First-principles data

ordered Mg₀.₂₅Zn₀.₇₅O in Cmcm / an optimally tuned hybrid (PBE-based) / tuned short-range Hartree–Fock exchange fraction: 29.4 % / Wannier function spread (tuning orbital): 0.95 Å²
SnOHCl in C2/m / an optimally tuned hybrid (PBE-based) / tuned short-range Hartree–Fock exchange fraction: 40.8 % / Wannier function spread (tuning orbital): 1.95 Å²